[DD-RSH-CAM] Ca₂Mg₂GeSi (P4mm), Mg vacancy: (-/0) acceptor level above the valence band = 0.01 eV, (-/0) acceptor level below the conduction band = 0.38 eV, (2-/-) double acceptor level above the valence band = 0.04 eV, (2-/-) double acceptor level below the conduction band = 0.34 eV
[DFT-r2SCAN] Ba₄Pt₃ (I4̄3d): stiffness coefficient c11 = 64.3 GPa, stiffness coefficient c12 = 21.3 GPa, stiffness coefficient c44 = 10.2 GPa
[DFT-HSE06] HfTe₂ (I4̄2d): calculated energy gap = 1.5 eV
[r2SCAN+U and HSE06] CaCoTeO₅ (C2/c): highest polar longitudinal optical phonon frequency = 796 cm⁻¹